Calculated properties

Within hybrid DFT (HSE06), AgCs2AlF6 [Fm-3m, No. 225] (at the lattice parameters of AgTl2AlF6) is found to have a computed direct gap E_g,dir of 5.707 eV.
MnOF [Imma] was studied in r2SCAN + spin-orbit coupling, where its magnetocrystalline anisotropy energy per unit volume equals 2.47 MJ/m³ and its magnetocrystalline anisotropy (MCA) equals 0.58 meV per magnetic atom.